Simulation summary

Task: estimate the r2SCAN result for YNiSn3 in Pbcm, No. 57.
Answer: unit cell volume (Z = 4) 451.6 Å³

Task: estimate the PBE result for TiO in P-62m.
Answer: unit cell volume 63.11 Å³, number of formula units Z 3 and volume per atom 10.52 Å³

Q: What does optPBE-vdW give for CdZnGe2As4 in I-4, No. 82?
A: The unit cell volume is 405.1 Å³ and the number of formula units Z is 2.

Q: What does SevenNet-l3i5 (machine-learned potential) give for Pb2HfZrO6 in P4/mmm, No. 123?
A: The unit cell volume is 146.3 Å³, the number of formula units Z is 1 and the volume per atom is 14.63 Å³.

Q: What does LDA give for paraguanajuatite (Bi2Se3)?
A: The unit cell volume (hexagonal axes, 15 atoms) is 408.5 Å³.

Q: What does r2SCAN give for PtCu5Al2 in Pbam, No. 55?
A: The unit cell volume is 201.3 Å³ and the number of atoms in the cell is 16.

Task: estimate the r2SCAN result for K2HgGeSe4 in I-42m.
Answer: unit cell volume (Z = 2) 448.5 Å³

Q: What does r2SCAN give for SrCa4O4(O2) in I4/mmm, No. 139?
A: The unit cell volume is 307.6 Å³, the number of atoms in the cell is 22 and the volume per atom is 13.98 Å³.

Q: What does r2SCAN give for YScGe2 in Amm2?
A: The unit cell volume is 167.8 Å³ and the number of atoms in the cell is 8.

Task: estimate the PBE+D3(BJ) result for MoCrS6 in Pm, No. 6.
Answer: unit cell volume 196.6 Å³ and number of formula units Z 1

Task: estimate the MACE-MPA-0 (machine-learned potential) result for BaNbIr6Si4 in P6/mmm, No. 191.
Answer: unit cell volume (Z = 1) 197.9 Å³

Task: estimate the r2SCAN result for TaTiW2 in Fm-3m, No. 225.
Answer: unit cell volume 261.7 Å³ and number of formula units Z 4

Q: What does r2SCAN give for LiB in R-3m?
A: The unit cell volume (hexagonal axes) is 619.7 Å³ and the number of atoms in the cell is 48.

Q: What does r2SCAN give for MgRu2P in Cmcm, No. 63?
A: The unit cell volume (16 atoms) is 228.6 Å³.

Task: estimate the r2SCAN+rVV10 result for CrZrTaC3 in Imm2, No. 44.
Answer: unit cell volume (Z = 2) 134.0 Å³

Task: estimate the r2SCAN result for YSc3O6 in P21/m, No. 11.
Answer: unit cell volume (Z = 2) 230.2 Å³ and volume per atom 11.51 Å³

Q: What does LDA give for Li2O in Fm-3m, No. 225?
A: The unit cell volume is 93.92 Å³ and the number of formula units Z is 4.

Q: What does SevenNet-0 (machine-learned potential) give for KAgO in I4/mmm, No. 139?
A: The unit cell volume is 556.3 Å³ and the number of formula units Z is 8.

Q: What does PET-OMat-S (machine-learned potential) give for TiCrS2 in P-3m1?
A: The unit cell volume is 60.66 Å³, the number of atoms in the cell is 4 and the volume per atom is 15.16 Å³.

Q: What does r2SCAN+rVV10 give for ZrCuSiP in P4/nmm, No. 129?
A: The unit cell volume (Z = 2) is 120.8 Å³.

Task: estimate the GFN1-xTB (tight binding) result for Ti2CN in R-3m, No. 166.
Answer: unit cell volume (hexagonal axes, 12 atoms) 114.2 Å³

Q: What does PET-OMat-S (machine-learned potential) give for NiCu2Ag2 in Cm?
A: The unit cell volume is 139.3 Å³ and the number of formula units Z is 2.

Task: estimate the PBE result for ε-Ti2N in P42/mnm, No. 136.
Answer: unit cell volume (Z = 2) 74.50 Å³ and volume per atom 12.42 Å³

Q: What does PBE give for Ba2Hf2Se3Te3 in P-6m2, No. 187?
A: The unit cell volume (10 atoms) is 323.6 Å³.

Q: What does PET-OMat-S (machine-learned potential) give for LaO2 in C2/m?
A: The unit cell volume is 188.3 Å³, the number of atoms in the cell is 12 and the volume per atom is 15.69 Å³.

Q: What does r2SCAN+rVV10 give for C9H3Co2FO6 in C2/c, No. 15?
A: The unit cell volume (Z = 4) is 899.6 Å³.

Task: estimate the r2SCAN result for InGaO3 in R3c.
Answer: unit cell volume (hexagonal axes, 30 atoms) 329.7 Å³

Q: What does r2SCAN+rVV10 give for BaSCl in Immm, No. 71?
A: The unit cell volume is 383.2 Å³ and the number of formula units Z is 4.

Q: What does PBEsol give for Nb2In in I4/mmm, No. 139?
A: The unit cell volume is 113.1 Å³, the number of atoms in the cell is 6 and the volume per atom is 18.85 Å³.

Task: estimate the PBE result for VSiC2 in P63mc, No. 186.
Answer: unit cell volume 88.78 Å³, number of atoms in the cell 8 and volume per atom 11.10 Å³

Q: What does r2SCAN give for Ti2NiIr in Fm-3m, No. 225?
A: The unit cell volume (Z = 4) is 226.9 Å³.

Task: estimate the PET-OMAD-S (machine-learned potential) result for B1 PbSe.
Answer: unit cell volume (8 atoms) 227.5 Å³ and volume per atom 28.44 Å³